DFT results

Formula & Symmetry & Functional & Result \\
\hline
Sn2STe & P4/mmm & rev-vdW-DF2 & cell volume 115.0 Å³; number of formula units Z 1 \\
ClNPd$_{2}$ & #77 & PBE & cell volume 317.6 Å³; number of formula units Z 4 \\
S$_{2}$Zr & #186 & r²SCAN+D3(BJ) & cell volume (6 atoms) 137.8 Å³ \\
Na6Ru3O10 & C2 & r2SCAN & cell volume (Z = 2) 446.9 Å³; volume per atom 11.76 Å³ \\